First-principles data

r2SCAN predicts that a neutral Ca vacancy (V_{Ca}) in calcium zirconium tantalum nitride Ca3ZrTa3N8 (space group R-3m) (30 atoms/cell) has a mean density of states in a window of roughly ±0.4 eV centred on E_F of 0.009 states/eV per atom. r2SCAN predicts that the (30-32) surface of MgAuIn (space group P-62m) has a surface energy γ of 0.7 J m-2. r2SCAN shifted to the HSE06 gap gives Pb4Ga4GeS12 (space group P-421c) a long-wavelength index of refraction of 2.60, a high-frequency dielectric constant ε_∞ of 6.79, an index of refraction at 589 nm of 2.80, a long-wavelength birefringence of 0.028, a birefringence (λ = 589 nm) of 0.039 and a reciprocal dispersive power of 11. PET-MAD-S 1.6 (machine-learned potential) gives La4MgAgPb2 intermetallic (space group P4/mmm) ((1+1) SL) a G_H of 9.32 GPa, a Young's modulus E in the Hill approximation of 26.24 GPa, a ν_H of 0.408, a longitudinal acoustic velocity (polycrystalline average) of 2.852 km s⁻¹, an aggregate shear-wave velocity V_S of 1.126 km s⁻¹ and a θ_D from elastic constants of 120.8 K.